Crystal & Space group & Theory & Result \\
\hline
AgClF & Cmmm & r2SCANh & cell volume (Z = 4) 241.9 Å³ \\
K3PS3 & P213 & r2SCAN+rVV10 & cell volume 789.9 Å³; number of formula units Z 4; volume per atom 28.21 Å³ \\
MgBeSi2P4 & I-4 & PET-OMAD-S (machine-learned potential) & unit-cell volume (16 atoms) 297.2 Å³ \\
V$_6$Ir$_3$Rh & Amm2 & GGA-PBEsol & unit cell volume (Z = 2) 265.9 Å³ \\
SrLaGe$_3$ & Cmcm & r²SCAN & unit-cell volume (20 atoms) 519.2 Å³ \\
NbO2 & Cm & rVV10 & unit cell volume 75.59 Å³; number of atoms in the cell 6 \\
Al$_3$Ga$_3$WO$_{12}$ & R3 & r²SCAN & volume of the conventional unit cell (hexagonal axes, Z = 3) 546.5 Å³ \\
TlLaCu$_2$Cl$_6$ & R-3 & r²SCAN & unit-cell volume (hexagonal axes) 919.0 Å³; number of atoms in the cell 30 \\
Ti$_3$Co$_2$Ni$_2$Si$_5$ & Pmm2 & GGA-PBE & volume of the conventional unit cell 170.0 Å³; number of atoms in the cell 12 \\
Ca$_3$Al$_2$Se$_6$ & R3 & GGA-PBEsol & volume of the conventional unit cell (hexagonal axes, Z = 3) 912.9 Å³ \\
Na$_5$Ca$_3$Sb$_2$O$_{10}$ & P1 & r2SCAN+U & cell volume 520.8 Å³; number of atoms in the cell 40; volume per atom 13.02 Å³ \\
KAgCdS2 & P2/c & r²SCAN & conventional cell volume 264.9 Å³; number of formula units Z 2 \\
Mg2SeS & P4/mmm & GGA-PBEsol & unit-cell volume 75.23 Å³; number of atoms in the cell 4; volume per atom 18.81 Å³ \\
Mg$_6$Ir$_4$ZnCdSi$_4$ & Cm & GGA-PBEsol & cell volume 520.8 Å³; number of formula units Z 2; volume per atom 16.28 Å³ \\
PdZrS$_2$ & P3m1 & r²SCAN & cell volume 77.96 Å³; number of atoms in the cell 4 \\
KNaCdTe$_2$ & I-4m2 & r²SCAN & unit-cell volume (10 atoms) 339.8 Å³ \\
Ca$_8$Mo$_{15}$O$_{32}$Se & P1 & r2SCAN+U & cell volume (Z = 1) 756.0 Å³ \\
CsCrBrCl2 & Cc & r2SCAN+rVV10 & volume of the unit cell (40 atoms) 1117 Å³ \\
NaNGeO & R3m & WC & volume of the conventional unit cell (hexagonal axes) 211.9 Å³; number of formula units Z 3; volume per atom 17.66 Å³ \\
(SOCl$_2$)(Cl$_2$) & Cm & r2SCAN+D4 & cell volume V 343.0 Å³; number of formula units Z 2; volume per atom 28.58 Å³ \\
Sr2ScBiSn2O9 & Cmmm & r²SCAN & volume of the conventional unit cell 403.5 Å³; number of formula units Z 2 \\
Ir$_7$Cu & Fm-3m & r²SCAN & unit-cell volume 447.4 Å³; number of atoms in the cell 32 \\
IrRhP$_4$ & Pc & LDA & unit-cell volume 177.8 Å³; number of atoms in the cell 12 \\
AgInSn & R-3m & r²SCAN & unit-cell volume (hexagonal axes, Z = 6) 443.1 Å³ \\